When PdSbAs in Pmn21 is calculated with SevenNet-0 (machine-learned potential) (remark: doubtful: it relaxed to a cell whose proportions differ from the given one's by over 8%), the volume of the conventional unit cell is 131.0 Å³, the number of formula units Z is 2 and the volume per atom is 21.84 Å³.
We ran DFT (PBEsol) on YGa3 in Pm-3m and found that its volume of the conventional unit cell (Z = 1) is 74.53 Å³ and its volume per atom is 18.63 Å³.
When PbHfO3 in Amm2 is calculated with DFT (PBEsol), the conventional cell volume is 140.6 Å³, the number of formula units Z is 2 and the volume per atom is 14.06 Å³.
When IrPt2Cu3 in Pmmm is calculated with HSE06 hybrid DFT, the cell volume V is 80.99 Å³ and the number of formula units Z is 1.
We ran r2SCAN+D3(BJ) on AlGaTe2 in Cm and found that its volume of the unit cell (24 atoms) is 740.8 Å³.
When Cd2Hg2ZnTe5 in I-4m2 is calculated with SevenNet-l3i5 (machine-learned potential), the unit cell volume is 703.2 Å³ and the number of formula units Z is 2.
When KLiMgS2 in I-4m2 is calculated with PET-OMAD-S (machine-learned potential), the unit cell volume is 217.5 Å³ and the number of formula units Z is 2.
We ran r2SCAN+U on SrPbMnUO6 in Pc and found that its unit-cell volume (Z = 2) is 287.6 Å³ and its volume per atom is 14.38 Å³.
When GeCl2 in P4122 is calculated with rev-vdW-DF2, the cell volume is 333.6 Å³ and the number of atoms in the cell is 12.
When TiWRe2 in Fm-3m is calculated with r2SCAN meta-GGA, the unit cell volume is 242.1 Å³, the number of formula units Z is 4 and the volume per atom is 15.13 Å³.
We ran DFT (PBEsol) on HfZrO4 in Pc and found that its unit cell volume (12 atoms) is 133.4 Å³.
We ran DFT-LDA on MAX-phase Hf2SnN and found that its conventional cell volume is 127.2 Å³ and its number of formula units Z is 2.